Compound, Method, Result
"C2/m HgCdO2 (010) covered by Fm-3m gold (110), fit 3", r2SCAN+rVV10, shortest nearest-neighbour distance across the interface 2.32 Å; interface dipole potential step ΔV 0.492 eV
vanadium (110)/titanium nitride (001) (rock salt type), r2SCAN+rVV10, W_sep 3.58 J m-2; work of adhesion Wad (at most 2γ_metal) 3.58 J m-2; contact angle θ 77.0 deg; interfacial distance 1.89 Å